Formula  Symmetry  System  Functional  Result
potassium neodymium iridium oxide K₂Nd₂IrO₇  R3̄c  T = 300 K  DFT (r2SCAN)  median heat-carrier MFP 38 nm; median v_g (heat carriers) 2.3 km s⁻¹; median phonon lifetime (heat-carrying modes) 12 ps
BaCaAs2O7  P-1  electrons  HSE06 + spin-orbit coupling  peak relaxation-time-normalized power factor at 300 K 2.8 ×10¹⁰ W/(m K² s); peak relaxation-time-normalized power factor at 600 K 7.8 ×10¹⁰ W/(m K² s); peak relaxation-time-normalized power factor at 900 K 14 ×10¹⁰ W/(m K² s)
magnesium zinc antimonide Mg₂ZnSb₂  P3m1  -  DFT (r2SCAN)  average phonon frequency of the Mg atoms 186 cm-1; average phonon frequency of the Zn atoms 110 cm-1; average phonon frequency of the Sb atoms 97 cm-1
YMg₃Co intermetallic  P2₁/m  -  DFT (r2SCAN)  elastic modulus c11 86.0 GPa; elastic modulus c12 21.6 GPa; elastic modulus c13 28.7 GPa; elastic modulus c22 96.5 GPa; elastic modulus c23 17.1 GPa; elastic modulus c33 98.0 GPa
BeSb₂Si  Amm2  -  SevenNet-l3i5 (machine-learned potential)  bulk modulus B_0 61 GPa
rubidium potassium lithium telluride Rb₂KLiTe₂  Ibam  -  r2SCAN+rVV10  m*_DOS (electrons) 0.27 m0; N_c at 300 K 3.6e+18 per cm³; energy offset of the second conduction band from the first 0.91 eV; hole mass 3.1 m0; density of states effective mass of holes 6.4 m0; valence band effective density of states N_v at 300 K 4e+20 per cm³
La₃Ni₂ intermetallic  R3̄c  -  DFT (r2SCAN)  Im ε_inter at ħω = 0.5 eV 84; Im ε_inter at ħω = 0.75 eV 58; Im ε_inter at ħω = 1 eV 39; Im ε_inter at ħω = 1.25 eV 30; Im ε_inter at ħω = 1.5 eV 26; Im ε_inter at ħω = 2 eV 20
Y₆Al₂Sn intermetallic  Immm  -  DFT (r2SCAN)  maximum spin moment within an atomic sphere 0.19 Bohr magnetons